Simulation summary

Formula  Symmetry  Method  Remark  E_f [eV/atom]  measured
Ag2O3  Fdd2  DFT (r2SCAN)  -  -0.05  formation enthalpy = 33.9 kJ/mol, or 0.0703 eV/atom (298 K)
rocksalt silver(I) fluoride  Fm-3m  r2SCAN+rVV10  -  -1.14  formation enthalpy = -48.5 kcal/mol, or -1.05 eV/atom (NaCl type, 298 K)
AgBiP2S6  P-1  PBE0  it relaxed far from the starting structure  -0.32  -
tetragonal AlAuMn2  P4/mmm  DFT (PBEsol)  -  -0.12  -
monoclinic I4SrV  P2/m  PET-OMat-S+D3(BJ) (machine-learned potential)  -  -1.32  -
Rh2CoGa  P4/mmm  DFT (r2SCAN)  -  -0.34  -
rhombohedral ordered ThSb0.8As0.2  R-3m  r2SCAN+rVV10  -  -1.18  -
monoclinic S6SiSn4  Cc  r2SCAN+rVV10  -  -0.48  -
trigonal C2Sc3  P-3m1  r2SCAN+SOC  -  -0.66  -
Fe2CuCo2NiGa2  P-4m2  DFT (PBEsol)  -  -0.15  -
rhombohedral ordered K0.5Li0.5F  R-3m  SevenNet-0 (machine-learned potential)  -  -2.64  -
tetragonal CdCu2O4  I4_1/a  r2SCAN+D4  doubtful: it includes the strain energy of another functional's geometry  -0.91  -
orthorhombic Al5Co  Pmmm  hybrid DFT (HSE06)  -  -0.03  -
orthorhombic Cl6Fr2InTl3  Amm2  DFT (PBEsol)  -  -1.23  -
orthorhombic Mg3O4V  Cmmm  r2SCAN+U  -  -2.81  -
hexagonal palladium dioxide  P6_3mc  r2SCAN+rVV10  -  -0.47  -